Simulation summary

[r²SCAN with HSE06 band edges] orthorhombic Ca3 N3 V1 (Cmcm, No. 63), nitrogen vacancy defect, 8g (0.19, 0.62, 0.25), in the defect's most favourable growth limit: ΔEf(q = +3) with the Fermi energy at the VBM = 0.10 eV, ΔEf(q = +2) with the Fermi energy at the VBM = -0.32 eV, ΔEf(q = +1) with the Fermi energy at the VBM = -0.01 eV, ΔEf(q = 0) with the Fermi energy at the VBM = 1.19 eV, ΔEf(q = -1) with the Fermi energy at the VBM = 3.39 eV
[r²SCAN+rVV10 with HSE06 band edges] Sr2AlGeP (P21/m), Ge on Al's site, in the growth that favours it most: ΔEf(q = +1) with the Fermi energy at the VBM = 0.54 eV, ΔEf(q = 0) with the Fermi energy at the VBM = 1.01 eV
[r²SCAN+rVV10 with HSE06 band edges] tetragonal As4 Be1 Cd1 Sn2 (I-4, No. 82), cadmium vacancy defect, optimal growth conditions for forming the defect (remark: further charges may be stable): ΔEf(q = +1) with the Fermi energy at the VBM = 1.81 eV, ΔEf(q = 0) with the Fermi energy at the VBM = 2.00 eV, ΔEf(q = -1) with the Fermi energy at the VBM = 2.29 eV, ΔEf(q = -2) with the Fermi energy at the VBM = 2.46 eV
[r²SCAN+rVV10 with HSE06 band edges] cubic Au3 Nb1 Te4 (P-43m, No. 215), tungsten-for-niobium substitution, optimal growth conditions for forming the defect: ΔEf(q = +1) with the Fermi energy at the VBM = 0.81 eV, ΔEf(q = 0) with the Fermi energy at the VBM = 1.77 eV, ΔEf(q = -1) with the Fermi energy at the VBM = 3.09 eV
[r²SCAN with HSE06 band edges] trigonal O6 Sn1 Sr1 Te1 (P312, No. 149), oxygen vacancy defect, optimal growth conditions for forming the defect (remark: further charges may be stable): ΔEf(q = +2) with the Fermi energy at the VBM = -2.34 eV, ΔEf(q = +1) with the Fermi energy at the VBM = -0.40 eV, ΔEf(q = 0) with the Fermi energy at the VBM = 1.95 eV
[r²SCAN+rVV10 with HSE06 band edges] SnS2 (R-3m), O on S's site, site 6c at 0 0 0.14, in the growth that favours it most: ΔEf(q = +2) with the Fermi energy at the VBM = 0.71 eV, ΔEf(q = +1) with the Fermi energy at the VBM = 0.68 eV, ΔEf(q = 0) with the Fermi energy at the VBM = 0.70 eV
[r²SCAN with HSE06 band edges] orthorhombic As1 O5 Sb1 (P2_12_12_1, No. 19), silicon-for-antimony substitution, optimal growth conditions for forming the defect: ΔEf(q = +1) with the Fermi energy at the VBM = 1.70 eV, ΔEf(q = 0) with the Fermi energy at the VBM = 2.66 eV, ΔEf(q = -1) with the Fermi energy at the VBM = 4.45 eV
[r²SCAN with HSE06 band edges] tetragonal Ca2 Ge1 N4 Si1 (I-4, No. 82), silicon vacancy defect, Δμ from equilibrium with the host's decomposition products: ΔEf(q = +4) with the Fermi energy at the VBM = 0.58 eV, ΔEf(q = +3) with the Fermi energy at the VBM = 1.32 eV, ΔEf(q = +2) with the Fermi energy at the VBM = 2.28 eV, ΔEf(q = +1) with the Fermi energy at the VBM = 4.23 eV, ΔEf(q = -1) with the Fermi energy at the VBM = 8.54 eV, ΔEf(q = -2) with the Fermi energy at the VBM = 11.46 eV
[r²SCAN with HSE06 band edges] tetragonal Be5 Se2 Te3 (I-4m2, No. 119), fluorine-for-selenium substitution, optimal growth conditions for forming the defect: ΔEf(q = +1) with the Fermi energy at the VBM = 0.84 eV, ΔEf(q = -1) with the Fermi energy at the VBM = 4.76 eV
[r²SCAN+rVV10 with HSE06 band edges] monoclinic Cu2 Hg1 Se1 Si1 Te3 (Cm, No. 8), selenium vacancy defect, optimal growth conditions for forming the defect: ΔEf(q = 0) with the Fermi energy at the VBM = 1.57 eV, ΔEf(q = -2) with the Fermi energy at the VBM = 2.83 eV
[r²SCAN with HSE06 band edges] tetragonal Al2 Ge1 N4 Zn1 (I-42m, No. 121), oxygen-for-nitrogen substitution, Δμ from equilibrium with the host's decomposition products (remark: further charges may be stable): ΔEf(q = +1) with the Fermi energy at the VBM = -1.54 eV, ΔEf(q = -1) with the Fermi energy at the VBM = 6.30 eV
[r²SCAN with HSE06 band edges] gamma-germanium nitride, nitrogen vacancy defect, Δμ from equilibrium with the host's decomposition products: ΔEf(q = +3) with the Fermi energy at the VBM = -1.57 eV, ΔEf(q = +2) with the Fermi energy at the VBM = -0.84 eV, ΔEf(q = +1) with the Fermi energy at the VBM = 0.08 eV, ΔEf(q = 0) with the Fermi energy at the VBM = 2.85 eV, ΔEf(q = -1) with the Fermi energy at the VBM = 5.86 eV
[r²SCAN with HSE06 band edges] orthorhombic B1 F1 N2 Sr2 (Pnma, No. 62), nitrogen vacancy defect, 4c site (0.32, 0.25, 0.73), most favorable growth conditions for this defect (remark: further charges may be stable): ΔEf(q = +1) with the Fermi energy at the VBM = -1.87 eV, ΔEf(q = -1) with the Fermi energy at the VBM = 4.78 eV, ΔEf(q = -2) with the Fermi energy at the VBM = 8.99 eV
[r²SCAN+rVV10 with HSE06 band edges] orthorhombic germanium disulfide (Fdd2, No. 43), gallium-for-germanium substitution, 8a position (0, 0, 0), optimal growth conditions for forming this defect (remark: further charges may be stable): ΔEf(q = 0) with the Fermi energy at the VBM = 1.04 eV, ΔEf(q = -1) with the Fermi energy at the VBM = 2.13 eV
[r²SCAN with HSE06 band edges] monoclinic B1 O8 P1 Pb4 (P2_1/c, No. 14), carbon-for-oxygen substitution, 4e site, x = 0.21, y = 0.72, z = 0.16, in the growth limit that most favours the defect: ΔEf(q = +2) with the Fermi energy at the VBM = 1.44 eV, ΔEf(q = +1) with the Fermi energy at the VBM = 3.76 eV, ΔEf(q = -1) with the Fermi energy at the VBM = 6.78 eV, ΔEf(q = -2) with the Fermi energy at the VBM = 8.92 eV
[r²SCAN with HSE06 band edges] Zn4SeS3 (R3m), Zn vacancy, site 3a at 0 0 0, in the growth that favours it most: ΔEf(q = +3) with the Fermi energy at the VBM = 2.31 eV, ΔEf(q = +2) with the Fermi energy at the VBM = 1.94 eV, ΔEf(q = +1) with the Fermi energy at the VBM = 2.32 eV, ΔEf(q = 0) with the Fermi energy at the VBM = 2.15 eV, ΔEf(q = -1) with the Fermi energy at the VBM = 2.73 eV, ΔEf(q = -2) with the Fermi energy at the VBM = 3.60 eV
[r²SCAN with HSE06 band edges] cubic cobalt triphosphide (CoP3) (Im-3, No. 204), carbon-for-phosphorus substitution, optimal growth conditions for forming the defect: ΔEf(q = 0) with the Fermi energy at the VBM = 2.43 eV, ΔEf(q = -1) with the Fermi energy at the VBM = 2.44 eV
[r²SCAN+rVV10 with HSE06 band edges] InAsSe3 (C2/m), Ni on As's site, in the growth that favours it most (remark: further charges may be stable): ΔEf(q = +3) with the Fermi energy at the VBM = 1.27 eV, ΔEf(q = +2) with the Fermi energy at the VBM = 1.37 eV, ΔEf(q = +1) with the Fermi energy at the VBM = 1.31 eV, ΔEf(q = 0) with the Fermi energy at the VBM = 1.38 eV, ΔEf(q = -1) with the Fermi energy at the VBM = 1.60 eV, ΔEf(q = -2) with the Fermi energy at the VBM = 2.92 eV
[r²SCAN+rVV10 with HSE06 band edges] orthorhombic Cd1 Cs1 Ho1 Te3 (Cmcm, No. 63), indium-for-cadmium substitution, optimal growth conditions for forming the defect: ΔEf(q = +1) with the Fermi energy at the VBM = -0.73 eV, ΔEf(q = -1) with the Fermi energy at the VBM = 2.57 eV
[r²SCAN with HSE06 band edges] K2Si2O5 (Cc), Ba on K's site, site 4a at 0 0.01 0, in the growth that favours it most (remark: further charges may be stable): ΔEf(q = +1) with the Fermi energy at the VBM = -3.92 eV, ΔEf(q = -1) with the Fermi energy at the VBM = 8.32 eV
[r²SCAN with HSE06 band edges] orthorhombic Be2 S3 Zn1 (Fdd2, No. 43), hydrogen interstitial, optimal growth conditions for forming the defect: ΔEf(q = +1) with the Fermi energy at the VBM = 0.42 eV, ΔEf(q = 0) with the Fermi energy at the VBM = 3.18 eV, ΔEf(q = -1) with the Fermi energy at the VBM = 4.98 eV
[r²SCAN+rVV10 with HSE06 band edges] NbSe2Cl2 (P-1), Cl vacancy, site 2i at 0.42 0.85 0.22, in the growth that favours it most: ΔEf(q = +1) with the Fermi energy at the VBM = 0.83 eV, ΔEf(q = 0) with the Fermi energy at the VBM = 1.72 eV, ΔEf(q = -1) with the Fermi energy at the VBM = 2.77 eV
[r²SCAN with HSE06 band edges] monoclinic lithium orthoborate (Li3BO3) (P2_1/c, No. 14), chlorine-for-oxygen substitution, 4e site, x = 0.14, y = 0.17, z = 0.72, in the growth limit that most favours the defect: ΔEf(q = +1) with the Fermi energy at the VBM = -1.22 eV, ΔEf(q = 0) with the Fermi energy at the VBM = 3.72 eV, ΔEf(q = -1) with the Fermi energy at the VBM = 8.24 eV
[r²SCAN+rVV10 with HSE06 band edges] monoclinic Cd1 Se2 Zn1 (Cm, No. 8), cadmium antisite on the zinc site, 2a position (0.75, 0, 0.24), optimal growth conditions for forming this defect: ΔEf(q = 0) with the Fermi energy at the VBM = 0.05 eV
[r²SCAN+rVV10 with HSE06 band edges] tetragonal Cd1 Hg2 Mg1 Te4 (I-42m, No. 121), fluorine-for-tellurium substitution, optimal growth conditions for forming the defect: ΔEf(q = +1) with the Fermi energy at the VBM = 1.24 eV, ΔEf(q = -1) with the Fermi energy at the VBM = 3.03 eV, ΔEf(q = -2) with the Fermi energy at the VBM = 4.68 eV, ΔEf(q = -3) with the Fermi energy at the VBM = 5.77 eV
[r²SCAN+rVV10 with HSE06 band edges] MgInAlTe4 (I-4), Sn on In's site, in the growth that favours it most: ΔEf(q = +1) with the Fermi energy at the VBM = -0.47 eV, ΔEf(q = 0) with the Fermi energy at the VBM = 0.76 eV, ΔEf(q = -1) with the Fermi energy at the VBM = 2.26 eV
[r²SCAN+rVV10 with HSE06 band edges] AgMgGaSe3 (Cm), Ga on Mg's site, in the growth that favours it most: ΔEf(q = +1) with the Fermi energy at the VBM = -0.45 eV, ΔEf(q = 0) with the Fermi energy at the VBM = 0.81 eV, ΔEf(q = -1) with the Fermi energy at the VBM = 2.71 eV
[r²SCAN with HSE06 band edges] cubic O4 Sc2 Zn1 (Fd-3m, No. 227), oxygen vacancy defect, optimal growth conditions for forming the defect (remark: further charges may be stable): ΔEf(q = +2) with the Fermi energy at the VBM = -3.39 eV, ΔEf(q = +1) with the Fermi energy at the VBM = -0.30 eV, ΔEf(q = 0) with the Fermi energy at the VBM = 2.95 eV
[r²SCAN with HSE06 band edges] monoclinic Mo4 O15 Y2 (P2_1/c, No. 14), carbon-for-oxygen substitution, 4e site, x = 0.26, y = 0.64, z = 0.38, in the growth limit that most favours the defect (remark: further charges may be stable): ΔEf(q = +4) with the Fermi energy at the VBM = -3.95 eV, ΔEf(q = +3) with the Fermi energy at the VBM = -1.58 eV, ΔEf(q = +2) with the Fermi energy at the VBM = 0.52 eV, ΔEf(q = +1) with the Fermi energy at the VBM = 3.35 eV, ΔEf(q = 0) with the Fermi energy at the VBM = 6.57 eV, ΔEf(q = -1) with the Fermi energy at the VBM = 10.49 eV
[r²SCAN with HSE06 band edges] monoclinic Cu2 Mg1 Se3 Si1 Te1 (Cm, No. 8), fluorine-for-selenium substitution, 2a position (0.89, 0, 0.74), optimal growth conditions for forming this defect: ΔEf(q = +1) with the Fermi energy at the VBM = 1.23 eV, ΔEf(q = -1) with the Fermi energy at the VBM = 3.39 eV
[r²SCAN+rVV10 with HSE06 band edges] wurtzite cadmium selenide (P6_3mc, No. 186), bromine-for-selenium substitution, optimal growth conditions for forming the defect (remark: further charges may be stable): ΔEf(q = +1) with the Fermi energy at the VBM = -1.01 eV, ΔEf(q = 0) with the Fermi energy at the VBM = 0.56 eV
[r²SCAN with HSE06 band edges] rhombohedral rhodium trifluoride (RhF3) (R-3c, No. 167), erbium-for-rhodium substitution, optimal growth conditions for forming the defect: ΔEf(q = 0) with the Fermi energy at the VBM = 0.98 eV